AgIr3 in Pm-3m by DFT-PBEsol → DOS within ~0.4 eV of E$_{F}$ 1.485 states/eV per atom, arithmetic mean of the Voigt and Reuss shear moduli 117.6 GPa, Young's modulus (Voigt–Reuss–Hill average) 312.0 GPa, highest phonon frequency at q = 0 for the cell used in the calculation 216.6 1/cm, mixing enthalpy (reference states: Ir and Ag, both in space group Fm-3m) 475.1 meV/atom, ν$_{H}$ 0.327